Simulation summary

* monoclinic UNb3 [P2_1/m, no. 11]: r2SCAN meta-GGA volume of the unit cell (16 atoms) 299.7 Å³
* monoclinic Sc2In2GaN5 [C2/m, no. 12]: DFT (PBEsol) volume of the unit cell (20 atoms) 228.1 Å³
* tetragonal Au2AsPSe8 [P-4, no. 81]: DFT (PBEsol) volume of the unit cell (12 atoms) 285.8 Å³
* CrAlF6 [R-3]: DFT (PBEsol) volume of the unit cell (hexagonal axes) 271.7 Å³, number of formula units Z 3
* orthorhombic Li2Ga2Se3S [Fmm2, no. 42]: PET-MAD-S 1.6 (machine-learned potential) volume of the unit cell (32 atoms) 666.8 Å³
* rhombohedral PbLuO2 [R-3m, no. 166]: r2SCAN meta-GGA volume of the unit cell (hexagonal axes, Z = 3) 208.7 Å³
* tetragonal GdMn2Ge2 [I4/mmm, no. 139]: DFT (PBE) volume of the unit cell 170.5 Å³, number of atoms in the cell 10, volume per atom 17.05 Å³
* orthorhombic Cs2ZnHfS4 [Fddd, no. 70]: r2SCAN meta-GGA volume of the unit cell 2107 Å³, number of formula units Z 8
* triclinic Mg8Hg3ReTe12 [P1, no. 1]: r2SCAN+rVV10 volume of the unit cell 805.4 Å³, number of formula units Z 1, volume per atom 33.56 Å³
* trigonal Cd2Hg3ZnS6 [P3m1, no. 156]: PET-OMat-S (machine-learned potential) volume of the unit cell (Z = 1) 306.7 Å³
* trigonal Hg6S3SeTe2 [P3m1, no. 156]: DFT (PBEsol) volume of the unit cell 348.2 Å³, number of atoms in the cell 12, volume per atom 29.02 Å³
* orthorhombic TiMo3S8 [Imm2, no. 44]: PBE+D3(BJ) volume of the unit cell (Z = 2) 417.2 Å³, volume per atom 17.38 Å³
* cubic ordered Sc0.75In0.25N [Pm-3m, no. 221]: r2SCAN meta-GGA volume of the unit cell 93.77 Å³, number of atoms in the cell 8, volume per atom 11.72 Å³
* Pb5SiC4 [R3m]: rev-vdW-DF2 volume of the unit cell (hexagonal axes, Z = 3) 577.1 Å³, volume per atom 19.24 Å³
* trigonal TlAgSe2 [P-31m, no. 162]: rev-vdW-DF2 volume of the unit cell 681.8 Å³, number of formula units Z 6
* tetragonal Ti5Se4 [I4/m, no. 87]: SOGGA volume of the unit cell 311.2 Å³, number of formula units Z 2, volume per atom 17.29 Å³